[r²SCAN] La6BiO12 (R-3): energy above hull = 36 meV/atom, cohesive energy = 6.28 eV/atom, states at Fermi level = 0.51 per eV per atom, unenhanced Sommerfeld coefficient = 23.0 mJ/(mol K²), density = 6.51 g/cm³, formation energy with spin-orbit coupling = -3.102 eV/atom
[a learned potential, harmonic, at constant volume, without any electrons' part, on a structure that the potential relaxed and DFT didn't] AgIn2AlO5 (P-6m2): harmonic heat capacity at 298 K by a learned potential = 169.2 J/(mol K)
[r²SCAN] HfTi2Ni3PdAs4 (Pm): energy above hull = 12 meV/atom, cohesive energy = 4.89 eV/atom, states at Fermi level = 0.16 per eV per atom, unenhanced Sommerfeld coefficient = 4.1 mJ/(mol K²), density = 8.32 g/cm³, formation energy with spin-orbit coupling = -0.773 eV/atom
[r²SCAN] Ho5Pd2In4 (Pbam): energy above hull = 0.0 meV/atom, states at Fermi level = 0.58 per eV per atom, unenhanced Sommerfeld coefficient = 15.1 mJ/(mol K²), density = 9.50 g/cm³
[r²SCAN] NdMgCu4 (F-43m): energy above hull = 0.0 meV/atom, states at Fermi level = 0.44 per eV per atom, unenhanced Sommerfeld coefficient = 6.24 mJ/(mol K²), density = 7.31 g/cm³
[PBEsol+DMFT] Ru7Pd (Im-3m): electronic heat capacity coefficient γ = 53.864 mJ/(mol K²)
[r²SCAN] wolframite-type InTaO4: vibrational entropy (50 K) = 7.2 J/(mol K), vibrational entropy (100 K) = 28.8 J/(mol K), vibrational entropy (200 K) = 75.6 J/(mol K), vibrational entropy (298 K) = 116.4 J/(mol K), vibrational entropy (600 K) = 205.2 J/(mol K), vibrational entropy (1000 K) = 277.8 J/(mol K)
[PBEsol+DMFT] WV4 (I4/m): electronic heat capacity coefficient γ = 20.085 mJ/(mol K²)
[r²SCAN] TiNbPd6 (P4/mmm): energy above hull = 74 meV/atom, cohesive energy = 4.94 eV/atom, states at Fermi level = 0.77 per eV per atom, unenhanced Sommerfeld coefficient = 14.40 mJ/(mol K²), density = 10.72 g/cm³
[r2SCAN, harmonic] Ra2Pd2Au (Cmmm): ratio of the lowest phonon gap's upper edge to its lower (1 if there is no gap) by r2SCAN = 1, zero-point energy by r2SCAN = 12.5 meV per atom, vibrational entropy at 298 K by r2SCAN = 275.0 J/(mol K)
[PBEsol+DMFT] VWS3Se (R3m): electronic heat capacity coefficient γ = 13.512 mJ/(mol K²)
[PBEsol+DMFT] body-centered cubic Mo, -3% uniaxial strain along [001]: electronic heat capacity coefficient γ = 1.593 mJ/(mol K²) [experimental value: unstrained Mo (Im-3m): Sommerfeld coefficient = 1.84 mJ/(mol K²)]